Compound, Symmetry, Functional, Volume-normalized absorption cross section of a small nanosphere in water (400–700 nm) [μm²/μm³], Volume-normalized absorption cross section of a small nanosphere in water (700–1350 nm) [μm²/μm³]
tetragonal As₄CuIr₃Sr₂, "P4̄m2, #115", DFT (r2SCAN), 26, 6.7
orthorhombic CaLaPdZn, "Amm2, #38", DFT (r2SCAN), 29, 5.4
hexagonal As₂Ba₂CuNi, "P6̄m2, #187", DFT (r2SCAN), 17, 10
monoclinic Ge₂Pd₈S, "C2/m, #12", DFT (r2SCAN), 17, 6.0